compound & space group & case & functional & remark & result \\
\hline
BeO & P42/mnm & Co on Be's site & r²SCAN with HSE06 band edges & - & (2+/+) defect level above the top of the valence band 0.39 eV; (2+/+) defect level below the bottom of the conduction band 8.74 eV; (+/0) defect level above the top of the valence band 2.38 eV; (+/0) defect level below the bottom of the conduction band 6.75 eV; (0/-) defect level above the top of the valence band 6.25 eV; (0/-) defect level below the bottom of the conduction band 2.89 eV \\
K$_2$ZrO$_3$ & Pnma & - & HSE06 hybrid DFT & - & calculated lowest direct bandgap 5.29 eV \\
Fr3MnH5 & I4/mcm & - & r²SCAN+rVV10 & - & net magnetic moment μ 0.00 Bohr magnetons per atom \\
BAs & - & Au migration by the interstitial mechanism, zinc-blende, charge -1 & RPA+ on r²SCAN's orbitals & r2SCAN's own value at that k-point differs by 0.42 eV from that with the cell's usual sampling, so the defect's levels disperse or its state differs; this method missed its lab check & ΔE$_m$ for migration in the (1 1 $\bar{1}$) plane 1.67 eV \\
Ti4PdC2 & Cmcm & - & r2SCAN meta-GGA & - & average interband dielectric loss factor ε″ over the 800–2500 nm band 38 \\
infinite-layer GdNiO$_2$ & - & - & PBEsol+U & - & net magnetic moment μ 1.79 Bohr magnetons per atom \\
amorphous Ge27Sb25S24Se24 & - & - & r²SCAN+rVV10 & a learned potential made the glass; this method failed its lab check; its conductivities tend to be low & AF thermal conductivity at 300 K 0.168 W/(m K); thermal diffusivity at 300 K 0.121 mm²/s \\
La$_3$Ni$_2$Sn$_7$ & Cmmm & - & r2SCAN meta-GGA & - & number of electrons in occupied 5d states per La atom 2.3; La 5d-band center vs. E$_F$ (occupied states) -2.41 eV; number of electrons in occupied 4f states per La atom 0.2; La 4f-band center vs. E$_F$ (occupied states) -1.42 eV; number of electrons in occupied 3d states per Ni atom 9.0; Ni 3d-band center vs. E$_F$ (occupied states) -1.81 eV \\
BaCu$_2$Sn$_2$ & C2/m & - & PET-MAD-S 1.6 (machine-learned potential) & - & lowest ω$_{opt}$(Γ) (< 0 if imaginary) 73.21 1/cm \\
Li$_2$CaOS & P4/mmm & - & DFT (PBEsol) & - & lowest ω$_{opt}$(Γ) (< 0 if imaginary) -75.16 1/cm; ε$_∞$ (isotropic average) 4.536; directionally averaged long-wavelength refractive index 2.130; birefringence n$_∥$ − n$_⊥$ relative to the optic axis -0.004 \\
Cu$_2$HgSiTe$_2$Se$_2$ & C2 & - & r²SCAN+rVV10 & - & atomic volume 24.8 Å³ per atom \\
Ni$_2$Ga$_2$Pb & P$\bar{3}$m1 & - & DFT (PBEsol) & - & atomic volume 16.0 Å³ per atom \\
Ba4YMn3O12 & R-3m & - & r²SCAN+U & - & r.m.s. amplitude of thermal vibration of O along the c-axis at T = 298 K 0.099 angstrom; u$_{rms}$ of O perpendicular to c at 298 K 0.094 angstrom \\
NiPdPtAl & Pmmm & - & r2SCAN meta-GGA & - & DOS(E$_F$) 0.55 per eV per atom \\
Rb3WO3F3 & R3 & - & HSE06 hybrid DFT & - & calculated direct band gap 6.216 eV \\
O$_{66.67}$Si$_{16.67}$Zr$_{16.67}$ glass & - & boron replacing silicon, site average, Fermi energy at the valence-band edge, reference phases α-rhombohedral B and pure Si & r2SCAN meta-GGA & the same calculation in HSE06 failed its lab check; a learned potential made the glass & formation energy in charge state 0 3.75 eV; formation energy in charge state -1 4.15 eV \\
BaCuSiTe$_3$ & Pc & - & r²SCAN+rVV10 & - & atomic volume 31.0 Å³ per atom \\
BiPO4 & P21/m & at 300 K & r2SCAN meta-GGA & - & upper cut-off frequency enclosing 50% of the integrated spectral thermal conductivity κ(ω) 48 1/cm; upper cut-off frequency enclosing 90% of the integrated spectral thermal conductivity κ(ω) 257 1/cm \\
ZnFeP2O7 & P-1 & - & r²SCAN+U & - & Néel temperature T$_N$ 6.6 K; mean-field transition temperature T$_{MF}$ 15 K; paramagnetic Curie temperature θ$_p$ -0.078 K; width of the magnon spectrum 2.8 meV; maximum magnon velocity v$_{max}$ 0.70 km/s; minimum spin-wave velocity 0.09 km/s \\
Tl$_2$PbZrSe$_4$ & C2/c & - & a model fitted to full electron-phonon transport (PBEsol, on bands fitted to HSE06's) & - & optimal orientation-averaged p-type S²σ from a model fitted to full e-ph matrix elements 5.1 μW/(cm K²) \\
KBa2SbO & P4/mmm & - & r2SCAN meta-GGA & - & conduction-band effective mass 0.18 m_0 \\
V$_4$Al$_5$ & C2/m & - & r2SCAN meta-GGA & - & plasma frequency 1.67 eV; r.m.s. Fermi speed 2.05 ×10⁵ m/s; ρ$_0$ × λ 39.3 ×10⁻¹⁶ Ω m²; ħω_p,min 1.02 eV; maximum plasma frequency 2.17 eV; ρ × λ (best axis) 27.9 ×10⁻¹⁶ Ω m² \\
Mg$_2$SnSiP$_4$ & I$\bar{4}$ & magnesium vacancy, 2c position, (x, y, z) = (0, 0.5, 0.25) & r²SCAN with HSE06 band edges & further charges may be stable & (-/2-) defect level above the top of the valence band 1.17 eV; (-/2-) defect level below the bottom of the conduction band 1.18 eV \\
CaIr$_2$GaAs & P4/nmm & - & r2SCAN meta-GGA & - & DOS(E$_F$) (with SOC) 0.36 per eV per atom \\